First-principles data

tetragonal Ge4La2Pt3Zn (P-4m2, no. 115)
functional: r2SCAN
real dielectric function ε_1(633 nm): 2.2
imaginary part of the relative permittivity at 633 nm: 12

TaWIr2 (Pmma)
functional: r2SCAN
plasma energy: 6.06 eV
v_F,rms: 6.15 ×10⁵ m/s
figure of merit ρ_0λ: 8.88 ×10⁻¹⁶ Ω m²
lowest Drude plasma frequency: 5.44 eV
maximum Drude plasma frequency: 6.49 eV
product of bulk resistivity and mean free path (ρ_0λ) along the optimal axis: 7.77 ×10⁻¹⁶ Ω m²

trigonal Ca4O9Ta2 (P-3c1, no. 165)
functional: HSE06
remark: without LO-TO splitting
highest optical phonon frequency at Γ: 787 cm⁻¹

trigonal AcInO6Pu (P-31c, no. 163)
functional: r2SCAN+U
valence band edge splitting ΔE_v between spin channels: 0.66 eV
conduction band edge splitting ΔE_c between spin channels: 0.76 eV

orthorhombic calcium azide (Ca(N3)2) (Fddd, no. 70), substitutional phosphorus on the nitrogen site, 16g site (0.12, 0.12, 0.5), chemical potentials set by the decomposition products
functional: r2SCAN with HSE06 band edges
energy of defect formation with the Fermi level at the gap centre: 4.94 eV

Ta8W (P-31m)
functional: r2SCAN
ΔH_f: -0.02 eV/atom

Sc2CoSn (P4/mmm)
functional: PBEsol
ΔH_f: -0.49 eV/atom

trigonal B6C6Li3Mg (P-31m, no. 162), spin-orbit: if heavy
functional: r2SCAN with the coupling to phonons
Sommerfeld constant from r2SCAN with any spin-orbit coupling correction included: 16.77 mJ/(mol K²)

Ti3Pt (Pm-3n)
functional: TPSS
calculated band gap: 0.00 eV
lab value: band gap = 0 eV (A15, a metal, no gap)

cubic ordered Cs0.25Rb0.75I (Pm-3m, no. 221)
functional: r2SCAN+rVV10
energy above the hull (EAH): 18 meV/atom
cohesive energy of the solid: 2.85 eV/atom
mass per unit volume: 3.66 g/cm³
spin-orbit-corrected formation energy per atom: -1.701 eV/atom

monoclinic Li2PmSe4Sm (P2/m, no. 10)
functional: r2SCAN
ΔH_f: -1.94 eV/atom

tetragonal Ba2GeIrPt (P4/nmm, no. 129)
functional: r2SCAN
Fermi-level DOS including spin-orbit effects: 0.30 per eV per atom

trigonal S8Sn3Ti (P3m1, no. 156)
functional: r2SCAN+D3(BJ)
cell length a: 3.603 angstrom
cell length c: 23.68 angstrom

tetragonal HSbSrZn (P4/nmm, no. 129)
functional: HSE06
calculated min. direct gap: 0.40 eV
calculated E_gap with SO coupling: 0.17 eV
calculated smallest same-k valence-to-conduction gap with SOC: 0.17 eV

orthorhombic AuKNpSe3 (Cmcm, no. 63)
functional: r2SCAN+rVV10
effective electron mass in the a direction: 2.4 m₀
effective mass of electrons along the crystallographic c axis: 5.2 m₀
m_e*[010]: 29 m₀

hexagonal S6V3Zr (P6322, no. 182)
functional: r2SCAN
EFG tensor eigenvalue V_zz for Zr: -8.48 ×10²¹ V/m²
zirconium electric field gradient (EFG) asymmetry parameter: 0.00
magnitude of e²qQ/h at the Zr site: 36.1 MHz
highest pure quadrupole resonance frequency of zirconium: 10.8 MHz
EFG tensor eigenvalue V_zz for S: 1.63 ×10²¹ V/m²
sulfur electric field gradient (EFG) asymmetry parameter: 0.80

cubic CeCs2Se6U (Fm-3m, no. 225)
functional: r2SCAN+rVV10 shifted to the HSE06 gap
α_direct at λ = 589 nm: 13 per μm
limiting efficiency of a 0.5-micrometre-thick solar cell based on the direct absorption spectrum: 25.2 %

CsNaZn3O4 (Cm)
functional: r2SCAN
ΔH_f: -1.54 eV/atom

KCeAuTe3 (P21/m)
functional: HSE06
calculated band gap: 0.00 eV

triclinic Na2Mg(SeO4)2·2H2O (P-1, no. 2)
functional: r2SCAN
maximum polar-mode LO frequency ω_LO: 3490 cm⁻¹

rhombohedral BiNa4O8Y3 (R-3m, no. 166)
functional: r2SCAN
r2SCAN E_g w/o SOC: 3.63 eV

triclinic C6H6NO8PrS (P-1, no. 2), calculated at 300 K
functional: r2SCAN+rVV10
frequency at 50% cumulative lattice thermal conductivity: 47 cm⁻¹
frequency at 90% cumulative lattice thermal conductivity: 101 cm⁻¹

monoclinic lithium hexatitanate (Li2Ti6O13) (C2/m, no. 12), p-type carriers
functional: r2SCAN + spin-orbit coupling
remark: The holes are so heavy that they may hop rather than move in bands, which the calculation assumes
thermopower at 300 K for a doping level of 1e+18 cm⁻³: 784 μV/K
thermopower at 300 K for a doping level of 1e+19 cm⁻³: 586 μV/K
thermopower at 300 K for a doping level of 1e+20 cm⁻³: 387 μV/K
thermopower at 300 K for a doping level of 1e+21 cm⁻³: 188 μV/K

tetragonal GeLa5Te4 (I4/m, no. 87)
functional: r2SCAN+rVV10
elastic stiffness constant C11: 129 GPa
elastic stiffness constant C12: 33.1 GPa
elastic stiffness constant C13: 14.4 GPa
elastic stiffness constant C33: 155 GPa
elastic stiffness constant C44: 17.7 GPa
elastic stiffness constant C66: 33.9 GPa